Computed values

Crystal; Symmetry; Case; Theory; Remark; net magnetization [μB/atom]
Ca2MnInO5; P21; -; r2SCAN+U; -; 0.0
Cs2IrFCl5; I4mm; -; r2SCAN+D3(BJ); -; 0.1
CuIr2O6; P42/mnm; -; r2SCAN meta-GGA; -; 0.0
RbHgPuSe3; Cmcm; -; r2SCAN+rVV10; -; 0.8
La3Ag2In4; C2/m; -; r2SCAN meta-GGA; -; 0.1
CdIn2SnP4; I-42m; -; r2SCAN meta-GGA; -; 0.0
chromium diselenide; -; free-standing 2D crystal; r2SCAN meta-GGA; not the ground state; 0.8
BaCo2N2; I4/mcm; -; r2SCAN meta-GGA; the magnetic order is undecided; 0.0
LaInAl; Pnma; -; r2SCAN meta-GGA; -; 0.1
ordered Zr0.5Ti1.5CrMn3; P3m1; -; r2SCAN meta-GGA; -; 0.6
BAsO3; R3; -; r2SCAN+rVV10; -; 0.0
ScAl7O12; R-3; -; r2SCAN meta-GGA; -; 0.0
L12 Zr3Al; -; -; rev-vdW-DF2; -; 0.0
Co2Si; P-62m; -; BEEF-vdW; -; 0.6
MgNbCo2; P4/mmm; -; r2SCAN meta-GGA; -; 0.4
V4Os3Co; P4/mmm; -; r2SCAN meta-GGA; -; 0.5